{"formula": "α-Al2O3", "sg": "R-3c", "case": "Li_Al", "xc": "r2SCAN", "remark": "the host may rearrange around Li_Al(+2); the host may rearrange around Li_Al(+1)", "trap level Et − Ev (+/2+) [eV]": -0.34}
{"formula": "RhCoNiAl3", "sg": "P4mm", "xc": "PBEsol", "vt (polycrystal) [km s⁻¹]": 3.719, "Debye temperature ΘD from the average sound velocity [K]": 537.8}